{"formula": "Ba2AgIn", "sg": "P21/m", "xc": "DFT-r2SCAN", "B0 [GPa]": 23}
{"formula": "Y3O2NS", "sg": "P63mc", "xc": "DFT-r2SCAN", "B0 [GPa]": 118}
{"formula": "Li2SiS3", "sg": "Cmc21", "xc": "DFT-r2SCAN", "B0 [GPa]": 39}
{"formula": "Ca2SiTeSe3", "sg": "Amm2", "xc": "PET-OMat-S (machine-learned potential)", "B0 [GPa]": 35}
{"formula": "NaPbLaBr6", "sg": "P3", "xc": "DFT-r2SCAN", "B0 [GPa]": 32}
{"formula": "Y6Si2TeS3", "sg": "C2/m", "xc": "DFT-r2SCAN", "B0 [GPa]": 77}
{"formula": "PtAl4", "sg": "C2/m", "xc": "DFT-r2SCAN", "B0 [GPa]": 118}
{"formula": "La2Pd3Cu2", "sg": "Cmcm", "xc": "DFT-r2SCAN", "B0 [GPa]": 93}
{"formula": "SrLiP", "sg": "P63/mmc", "case": "constrained to the SrLiAs lattice", "xc": "MACE-MPA-0 (machine-learned potential)", "B0 [GPa]": 37}
{"formula": "ordered Mg0.7Zn0.3", "sg": "C2/m", "xc": "DFT-r2SCAN", "B0 [GPa]": 47}
{"formula": "NdRuSi3", "sg": "I4mm", "xc": "DFT-r2SCAN", "B0 [GPa]": 125}
{"formula": "CaLa3Au2", "sg": "Pmc21", "xc": "DFT-r2SCAN", "B0 [GPa]": 43}
{"formula": "PtAgB", "sg": "R-3m", "xc": "DFT-r2SCAN", "B0 [GPa]": 123}
{"formula": "Ti6Ir5Pd", "sg": "C2/m", "xc": "DFT-r2SCAN", "B0 [GPa]": 228}
{"formula": "spinel ZnGa2O4", "sg": "Fd-3m", "xc": "SCAN", "B0 [GPa]": 202, "measured": "bulk modulus = 233 GPa (spinel)"}
{"formula": "CoP3", "sg": "Im-3", "xc": "r2SCAN, Reuss's bound at 300 K", "B0 [GPa]": 152, "measured": "bulk modulus = 152 GPa (skutterudite)"}
{"formula": "Pd8AgBi2", "sg": "Immm", "xc": "DFT-r2SCAN", "B0 [GPa]": 138}
{"formula": "YVO3", "sg": "Pm-3m", "xc": "SevenNet-l3i5 (machine-learned potential)", "B0 [GPa]": 159}
{"formula": "C14H8Mn2MoN12", "sg": "P-1", "xc": "r2SCAN+rVV10", "B0 [GPa]": 21}
{"formula": "La2PdPtGe4", "sg": "Amm2", "xc": "DFT-r2SCAN", "B0 [GPa]": 101}
{"formula": "niobium triselenide (NbSe3)", "sg": "P21/m", "xc": "vdW-DF3-opt2", "B0 [GPa]": 48}
{"formula": "Ru2RhAl", "sg": "P4/mmm", "xc": "DFT-r2SCAN", "B0 [GPa]": 256}
{"formula": "GaAlSTeSe", "sg": "P1", "xc": "DFT-PBEsol", "B0 [GPa]": 29}
{"formula": "GeSi2Sb", "sg": "R-3m", "xc": "r2SCAN+D4", "B0 [GPa]": 37}